Calculated properties

[revTPSS] K4NaBa (#99): enthalpy of formation = 0.0 eV/atom
[r²SCAN+rVV10] Cs4SrSn3Te9 (#146): enthalpy of formation = -0.9 eV/atom
[r²SCAN] ZrAuAl (#187): enthalpy of formation = -0.7 eV/atom
[r²SCAN] MnNi15Zn4 (#123): enthalpy of formation = -0.1 eV/atom
[r²SCAN+D3(BJ)-ATM] La3Pt2CuIn3 (#189): enthalpy of formation = -0.9 eV/atom
[r²SCAN] ZnIn2GeO6 (#146): enthalpy of formation = -1.8 eV/atom
[r²SCAN+rVV10] FrYbCoSe3 (#63): enthalpy of formation = -1.3 eV/atom
[HSE06] MoNiGa (#189) (remark: doubtful: it includes the strain energy of another functional's geometry): enthalpy of formation = 0.0 eV/atom
[r²SCAN] CeCuPH (P-3m1): enthalpy of formation = -1.0 eV/atom
[r²SCAN] Bi4Ir2O11 (#2): enthalpy of formation = -1.1 eV/atom
[PET-OMat-S (machine-learned potential)] CsKTl2Pb2 (#99): enthalpy of formation = -0.1 eV/atom
[r²SCAN] Ce3Mn2N6 (#139): enthalpy of formation = -1.3 eV/atom
[r²SCAN] Sc5Si6 (#65): enthalpy of formation = -0.8 eV/atom
[HSE06] BaZnGa (#129) (remark: doubtful: it includes the strain energy of another functional's geometry): enthalpy of formation = -0.3 eV/atom
[rVV10] SnGe3S4 (#6): enthalpy of formation = -0.5 eV/atom
[HSE06] GeSCl2 (#33): enthalpy of formation = -0.8 eV/atom